At the DFT-r2SCAN level, Mg6In5Ge [#10] shows a mean Bader basin volume (Mg) of 7.8 Å³, a mean Bader basin volume (In) of 36.6 Å³ and a mean Bader basin volume (Ge) of 34.9 Å³. At the r2SCAN+rVV10 level, Ba2PtBi5 [#107] shows a mean Bader basin volume (Ba) of 28.8 Å³, a mean Bader basin volume (Pt) of 31.6 Å³ and a mean Bader basin volume (Bi) of 36.9 Å³. According to r2SCAN+U, CrAmTeO6 [#163] has a mean Bader basin volume (Cr) of 7.7 Å³, a mean Bader basin volume (Am) of 18.4 Å³, a mean Bader basin volume (Te) of 8.5 Å³ and a mean Bader basin volume (O) of 13.7 Å³. According to DFT-r2SCAN, Sc3ZrC2S2 [P3m1] has a mean Bader basin volume (Sc) of 9.8 Å³, a mean Bader basin volume (Zr) of 12.4 Å³, a mean Bader basin volume (C) of 17.4 Å³ and a mean Bader basin volume (S) of 23.0 Å³. According to DFT-r2SCAN, Ba2SrIn [#82] has a mean Bader basin volume (Ba) of 43.2 Å³, a mean Bader basin volume (Sr) of 36.5 Å³ and a mean Bader basin volume (In) of 71.9 Å³. According to DFT-r2SCAN, V3Co4B7 [#63] has a mean Bader basin volume (V) of 8.4 Å³, a mean Bader basin volume (Co) of 9.8 Å³ and a mean Bader basin volume (B) of 7.6 Å³. At the r2SCAN+rVV10 level, TeO2 [Pmc21] shows a mean Bader basin volume (Te) of 17.1 Å³ and a mean Bader basin volume (O) of 14.0 Å³. At the DFT-r2SCAN level, delta-Ni2Al3 [#164] shows a mean Bader basin volume (Ni) of 22.9 Å³ and a mean Bader basin volume (Al) of 7.2 Å³. According to r2SCAN+U, MgNiGa4O8 [#160] has a mean Bader basin volume (Mg) of 5.1 Å³, a mean Bader basin volume (Ni) of 8.4 Å³, a mean Bader basin volume (Ga) of 7.5 Å³ and a mean Bader basin volume (O) of 12.5 Å³. According to DFT-r2SCAN, Y4Rh7Ge6 [#229] has a mean Bader basin volume (Y) of 13.8 Å³, a mean Bader basin volume (Rh) of 18.7 Å³ and a mean Bader basin volume (Ge) of 17.6 Å³. According to DFT-r2SCAN, K5O2Cl [I4/mcm] has a mean Bader basin volume (K) of 21.0 Å³, a mean Bader basin volume (O) of 20.5 Å³ and a mean Bader basin volume (Cl) of 41.0 Å³. At the DFT-r2SCAN level, Pr2ThS5 [Pnma] shows a mean Bader basin volume (Pr) of 19.6 Å³, a mean Bader basin volume (Th) of 19.9 Å³ and a mean Bader basin volume (S) of 26.6 Å³.